At the r2SCAN+U level, LiMnCl4 (space group No. 43) shows a theoretical band gap of 1.33 eV.
At the DFT-HSE06 level, PbZrO3 (space group No. 161) shows a theoretical band gap of 4.07 eV.